Computed values

Formula, Space group, Theory, ħω_p [eV], Root-mean-square Fermi velocity [×10⁵ m/s], ρλ [×10⁻¹⁶ Ω m²], Minimum plasma energy ħω_p [eV], Highest plasma frequency ω_p in any direction [eV], Resistivity–mean free path product along the best axis [×10⁻¹⁶ Ω m²]
NdCrB4, Pbam, DFT-r2SCAN, 1.02, 2.84, 139, 0.84, 1.22, 101
Ru2O5, C2/c, DFT-r2SCAN, 0.47, 1.56, 406, 0.28, 0.66, 227